Calculated properties

compound & symmetry & case & theory & calculated energy gap [eV] \\
\hline
NaSb3O4Cl2 & Amm2 & - & r²SCAN & 2.28 \\
LaTe2 & P4/nmm & - & HSE06 & 0.00 \\
W₂MoSiC₄ & P3m1, no. 156 & - & r²SCAN & 0.00 \\
Li₂SO₄·H₂O & P2₁, no. 4 & r²SCAN-relaxed geometry & PBE0 & 8.47 \\
Mn₃PSe₈ & R3̄m, no. 166 & - & HSE06 & 0.12 \\
Cm₂SnI₂ & P3̄m1, no. 164 & - & r2SCAN+rVV10 & 0.22 \\
rutile FeF₂ & - & - & BEEF-vdW & 0.66 \\
Cu₀.₅Ag₀.₅AlSe₂ & I4̄2d, no. 122 & random alloy & HSE06 & 2.20 \\
Ta2NbN3 & P-62m & - & r²SCAN & 0.00 \\
magnesium zinc oxide (Mg₂ZnO₃) & Immm, no. 71 & - & HSE06 & 4.70 \\
Cs₂Rb(CO₃)₂ & C2/m, no. 12 & - & HSE06 & 0.16 \\
TiCl2 & R3m & - & LDA & 0.76 \\